Simulation summary

discandium trisulfide (Sc2S3) (C2/m, no. 12), Zn substitutional on Sc, 4g position, fractional coordinates 0, 0.33, 0, growth environment where the defect forms most readily / r2SCAN with HSE06 band edges (remark: further charges may be stable) / formation energy ΔE_f with the Fermi level at the center of the bandgap: 1.16 eV
ZnSe2O5 (Pbcn), interstitial Li, in equilibrium with the phases into which the crystal would decompose / r2SCAN with HSE06 band edges (remark: further charges may be stable) / formation energy ΔE_f with the Fermi level at the center of the bandgap: 1.47 eV
SnCdAg2SeS3 (Cm, no. 8), N substitutional on S, 2a site at x = 0.86, y = 0, z = 0.72, growth conditions giving the lowest defect formation energy / r2SCAN+rVV10 with HSE06 band edges / formation energy ΔE_f with the Fermi level at the center of the bandgap: 3.37 eV
HP2-SiS2 (P21/c), P on S's site, site 4e at 0.41 0.14 0.58, in the growth that favours it most / r2SCAN with HSE06 band edges / formation energy ΔE_f with the Fermi level at the center of the bandgap: 1.20 eV
ordered Mg0.2Cd0.8S (I-4, no. 82), H in an interstitial position, at the defect's most favorable μ limit / r2SCAN+rVV10 with HSE06 band edges / formation energy ΔE_f with the Fermi level at the center of the bandgap: 1.33 eV
rubidium cadmium trichloride (RbCdCl3) (Pnma, no. 62), Rb vacancy defect, at the defect's most favorable μ limit / r2SCAN+rVV10 with HSE06 band edges (remark: further charges may be stable) / formation energy ΔE_f with the Fermi level at the center of the bandgap: 0.60 eV
ordered PbZr0.5Ti0.5O3 (R3m, no. 160), Tl substitutional on Pb, 3a site at x = 0, y = 0, z = 0, growth conditions giving the lowest defect formation energy / r2SCAN with HSE06 band edges / formation energy ΔE_f with the Fermi level at the center of the bandgap: -0.04 eV
MgSr2BaSi2O8 (P-3m1, no. 164), Ba vacancy defect, at the defect's most favorable μ limit / r2SCAN with HSE06 band edges (remark: further charges may be stable) / formation energy ΔE_f with the Fermi level at the center of the bandgap: 0.18 eV